First-principles data

Q: What does r2SCAN+rVV10 give for YBi3Se6 (P21/m)?
A: The unit cell volume (Z = 2) is 566.0 Å³.

Task: estimate the BEEF-vdW result for hexagonal vanadium disilicide.
Answer: cell volume V (Z = 3) 114.1 Å³ and volume per atom 12.68 Å³

Task: estimate the HSE06 hybrid DFT result for CuHg<sub>2</sub>GaS<sub>4</sub> (I-4, tetragonal).
Answer: volume of the conventional unit cell 354.4 Å³ and number of atoms in the cell 16

Q: What does vdW-DF-cx give for α-mercury sulfide?
A: The conventional cell volume (6 atoms) is 132.4 Å³ and the volume per atom is 22.06 Å³.

Task: estimate the PET-OMat-S (machine-learned potential) result for MnRh<sub>5</sub>Cu<sub>2</sub> (I4/mmm, tetragonal).
Answer: unit cell volume (16 atoms) 213.8 Å³ and volume per atom 13.36 Å³

Task: estimate the DFT (PBEsol) result for Ta<sub>4</sub>ReWMnCr (Pmm2, orthorhombic).
Answer: cell volume (Z = 3) 365.8 Å³

Task: estimate the DFT (PBEsol) result for CoIrAl<sub>2</sub>O<sub>8</sub> (Immm, orthorhombic) (remark: doubtful).
Answer: unit-cell volume 223.3 Å³ and number of atoms in the cell 24

Q: What does r2SCAN meta-GGA give for Li2ZrN2 (P-3m1)?
A: The cell volume V (5 atoms) is 50.65 Å³.

Task: estimate the DFT (PBEsol) result for RhCu4 (I4/m).
Answer: cell volume (Z = 2) 118.4 Å³

Task: estimate the GAM result for Ba<sub>3</sub>Bi<sub>4</sub>O<sub>9</sub> (R32, rhombohedral).
Answer: conventional cell volume (hexagonal axes) 1027 Å³ and number of formula units Z 3

Q: What does r2SCAN meta-GGA give for W<sub>3</sub>Ir (Pm-3n, cubic)?
A: The unit cell volume is 124.9 Å³ and the number of formula units Z is 2.

Q: What does MACE-MPA-0 (machine-learned potential) give for TaNb<sub>3</sub>Co<sub>8</sub> (P-4m2, tetragonal)?
A: The volume of the unit cell (12 atoms) is 153.2 Å³.

Task: estimate the PET-OMat-S (machine-learned potential) result for Ta<sub>2</sub>W<sub>7</sub> (P-3m1, trigonal).
Answer: cell volume V 148.9 Å³, number of formula units Z 1 and volume per atom 16.54 Å³

Task: estimate the MEAM (force field) result for V<sub>4</sub>Co<sub>5</sub> (I4/mmm, tetragonal).
Answer: cell volume (18 atoms) 210.4 Å³

Task: estimate the DFT-LDA result for MgHgZn<sub>2</sub>Te<sub>4</sub> (Cm, monoclinic).
Answer: cell volume V 471.8 Å³ and number of formula units Z 2

Q: What does PET-OMAD-S (machine-learned potential) give for CdZn<sub>4</sub>Se<sub>4</sub>Te (I-4m2, tetragonal)?
A: The unit cell volume is 491.3 Å³, the number of formula units Z is 2 and the volume per atom is 24.57 Å³.

Task: estimate the DFT (PBEsol) result for NbAg (R-3m, rhombohedral).
Answer: cell volume V (hexagonal axes) 102.3 Å³ and number of formula units Z 3

Task: estimate the PET-OMat-S (machine-learned potential) result for RuCo<sub>3</sub>Cu (R3m, rhombohedral).
Answer: unit cell volume (hexagonal axes, 15 atoms) 177.7 Å³

Task: estimate the r2SCAN meta-GGA result for Y<sub>3</sub>Co<sub>2</sub>Si<sub>7</sub> (Cmmm, orthorhombic).
Answer: cell volume V (24 atoms) 395.0 Å³ and volume per atom 16.46 Å³

Task: estimate the PET-OMat-S (machine-learned potential) result for TiRh<sub>2</sub>Fe (C2/m, monoclinic).
Answer: unit cell volume (8 atoms) 110.6 Å³

Q: What does DFT (PBEsol) give for AgAuO<sub>2</sub> (Cmcm, orthorhombic) (remark: doubtful: it relaxed to a cell whose proportions differ from the given one's by over 8%)?
A: The unit cell volume is 236.3 Å³ and the number of atoms in the cell is 16.

Task: estimate the revPBE+D3 result for B33 ZrNi.
Answer: unit-cell volume 127.9 Å³ and number of atoms in the cell 8

Task: estimate the PET-OMat-S (machine-learned potential) result for HfVCSi (R3m).
Answer: cell volume (hexagonal axes) 163.5 Å³ and number of formula units Z 3

Q: What does DFT (PBEsol) give for HfTaMnAu9 (I4/mmm)?
A: The unit-cell volume (Z = 4) is 829.4 Å³.

Q: What does r2SCAN+rVV10 give for Zn<sub>3</sub>In<sub>2</sub>S<sub>6</sub> (R3, rhombohedral)?
A: The volume of the unit cell (hexagonal axes, Z = 3) is 727.3 Å³ and the volume per atom is 22.04 Å³.

Q: What does PET-OMat-S (machine-learned potential) give for Sc2RuNi (Fm-3m)?
A: The unit cell volume (Z = 4) is 259.4 Å³.

Task: estimate the DFT (PBE) result for CsLi<sub>4</sub>Cl<sub>5</sub> (P4/nmm, tetragonal).
Answer: cell volume 443.0 Å³, number of formula units Z 2 and volume per atom 22.15 Å³

Q: What does r2SCAN meta-GGA give for SrAgScF6 (P-31c)?
A: The unit-cell volume is 294.7 Å³ and the number of atoms in the cell is 18.

Q: What does PET-OMat-S (machine-learned potential) give for Li<sub>6</sub>NAs (P-6m2, hexagonal)?
A: The unit cell volume (8 atoms) is 100.4 Å³.

Task: estimate the HSE06 hybrid DFT result for Al<sub>2</sub>CS (I-42d, tetragonal).
Answer: cell volume 242.8 Å³ and number of atoms in the cell 16

Q: What does MACE-MPA-0 (machine-learned potential) give for Ca<sub>3</sub>AgGa<sub>3</sub>Sn<sub>2</sub> (P-62m, hexagonal)?
A: The cell volume V (Z = 1) is 217.9 Å³ and the volume per atom is 24.22 Å³.

Q: What does r2SCAN meta-GGA give for Mg2HgZnO4 (P4mm)?
A: The unit cell volume (8 atoms) is 89.99 Å³ and the volume per atom is 11.25 Å³.